Computed values

T′-Sm2CuO4 | DFT (r2SCAN) | volume per atom: 13.1 Å3/atom
CaCu2SiSe4 (space group I-42m) | DFT (r2SCAN) | Fröhlich α (electrons): 0.461 | electron polaron binding energy E_p: 12 meV | polaron mass for electrons: 0.20 m_e | Fröhlich coupling constant α for holes: 0.929 | binding energy E_pol of a hole polaron: 25 meV | m* (hole polaron): 0.89 m_e
Ba2Au2Al6Si3 (space group No. 107) | r2SCAN+SOC | DOS near E_F (about ±0.4 eV): 0.297 states/eV per atom
V5MoRu2 (space group No. 139) | DFT (r2SCAN) | bare plasma frequency ω_pl: 5.31 eV | √⟨v_F²⟩: 4.62 ×10⁵ m/s | resistivity–mean free path product (ρλ): 9.01 ×10⁻¹⁶ Ω m² | ħω_p,min: 5.28 eV | plasma frequency along the direction where it is highest: 5.38 eV | ρ_0λ along the best axis: 8.54 ×10⁻¹⁶ Ω m²
IrZn4Ga (space group C2/c) | DFT (r2SCAN) | volume-normalized absorption cross section of a small nanosphere in water (400–700 nm): 10 μm²/μm³ | volume-normalized absorption cross section of a small nanosphere in water (700–1350 nm): 3.6 μm²/μm³
Li2ZnCl4 (space group Pnma) | DFT (r2SCAN) | electron occupation of the 3d subshell per zinc atom: 10 | centroid of the occupied Zn 3d PDOS (E_VBM = 0): -4.82 eV | electron occupation of the 3p subshell per chlorine atom: 5.7 | centroid of the occupied Cl 3p PDOS (E_VBM = 0): -1.34 eV
TbAgSe2 (space group No. 109) | DFT (r2SCAN) | ordinary refractive index: 2.875 | refractive index for polarisation parallel to the c-axis: 2.723
MgNi3Al9 (space group No. 12) | DFT (r2SCAN) | partial DOS of Ni 3d states at E_F per eV and Ni atom: 0.27 | partial DOS of Al 3p states at E_F per eV and Al atom: 0.18
NaCu4O(PO4)2Cl (space group No. 14) | DFT (r2SCAN) | m_e* (DOS): 12 m_e | CB effective density of states at 300 K: 1.1e+21 cm⁻³ | splitting between the lowest CB and the next like-spin CB: 0.08 eV | effective mass of holes: 6.7 m_e | m_h* (DOS): 6.0 m_e | effective density of states for holes at T = 300 K: 3.7e+20 cm⁻³
melt-quenched amorphous O0.4545Si0.3636N0.1818, Cu_Si | hybrid DFT (HSE06) (remark: this method failed its lab check in oxides; a learned potential made the glass; HSE06 spreads holes too much in silica; the carrier often lies away from the defect) | site-to-site standard deviation of the ε(0/-1) transition level relative to the valence band maximum: 0.35 eV
chalcopyrite-type ZnSnSb2 | DFT (r2SCAN) | volume per atom: 31.5 Å3/atom
LiCdInSe3 (space group No. 8) | DFT (PBEsol) | harmonic mean of the directional hole effective masses: 0.364 m_e | isotropic shear modulus μ (Hill approximation): 13.54 GPa | Young's modulus E in the Hill approximation: 36.22 GPa | ν_VRH: 0.337 | longitudinal wave speed c_L in a polycrystal: 3.348 km s⁻¹
Ba2YAg5S6 (space group C2/m), -0.5% biaxial strain in the (010) plane | DFT (r2SCAN) | computed band gap E_g: 1.64 eV
Sr4CuRh2O9 (space group C2) | r2SCAN+U | electron occupation of the 3d subshell per copper atom: 9.3 | mean energy of the filled copper 3d states measured from the Fermi level: -4.19 eV | electron occupation of the 4d subshell per rhodium atom: 7.0 | mean energy of the filled rhodium 4d states measured from the Fermi level: -3.67 eV | electron occupation of the 2p subshell per oxygen atom: 5.1 | mean energy of the filled oxygen 2p states measured from the Fermi level: -3.26 eV
orthorhombic gersdorffite (NiAsS) | DFT (r2SCAN) | nickel site moment: 0.62 Bohr magnetons | sulfur site moment: 0.09 Bohr magnetons
CrIr2O7 (space group C2/c) | r2SCAN+rVV10 | magnetic moment per atom: 0.21 μB/atom
IrAu7 (space group No. 225) | OFR2 | computed band gap E_g: 0.00 eV
FeNi2AuN (space group No. 123) | DFT (r2SCAN) | bare plasma frequency ω_pl: 3.17 eV | √⟨v_F²⟩: 2.79 ×10⁵ m/s | resistivity–mean free path product (ρλ): 14.8 ×10⁻¹⁶ Ω m² | ħω_p,min: 2.52 eV | plasma frequency along the direction where it is highest: 3.45 eV | ρ_0λ along the best axis: 12.6 ×10⁻¹⁶ Ω m²
Y5Ni3 (space group No. 193) | DFT (r2SCAN) | product of resistivity and electron mean free path along the least favourable axis: 26.9 ×10⁻¹⁶ Ω m²
C18H28FeN14O2Se2 (space group No. 2) | r2SCAN+rVV10 | computed band gap E_g: 2.68 eV
K2PaU2Se6 (space group No. 12) | hybrid DFT (HSE06) | computed minimum vertical gap between the valence and conduction bands: 0.96 eV
Ca2MnBr6 (space group No. 12) | hybrid DFT (HSE06) | computed band gap E_g: 4.72 eV
BaAuZnGe2 (space group I-4m2) | DFT (r2SCAN) | electronic density of states at the Fermi level N(E_F): 0.29 per eV per atom
MnCo5Sb (space group No. 123) | hybrid DFT (HSE06) (remark: doubtful: it includes the strain energy of another functional's geometry) | ΔH_f: 0.24 eV atom⁻¹